First-principles data

r2SCAN+U gives triclinic MgV$_4$O$_4$(PO$_4$)$_4$ in P$\bar{1}$ a unit-cell volume of 328.3 Å³ and a number of formula units Z of 1.
r²SCAN predicts that orthorhombic BaSrPd in Imma has a unit-cell volume (12 atoms) of 512.9 Å³ and a volume per atom of 42.74 Å³.
r²SCAN predicts that tetragonal In$_3$PAs$_2$ in I$\bar{4}$m2 has a unit-cell volume (Z = 2) of 330.6 Å³.
MACE-MPA-0 (machine-learned potential) predicts that monoclinic Ba$_2$SiO$_2$S$_2$ in P2$_1$/m has a unit-cell volume of 321.9 Å³ and a number of atoms in the cell of 14.
GGA-PBEsol predicts that cubic YLaAl$_4$ in F$\bar{4}$3m has a unit-cell volume of 501.5 Å³ and a number of atoms in the cell of 24.
r²SCAN predicts that tetragonal SrYNiCoO$_5$ in P4mm has a unit-cell volume (Z = 1) of 108.0 Å³ and a volume per atom of 12.00 Å³.
GGA-PBEsol predicts that BVO4 in I-4 has a unit-cell volume (Z = 2) of 181.0 Å³.
r²SCAN gives orthorhombic WMoB in Fmmm a unit-cell volume (24 atoms) of 292.8 Å³.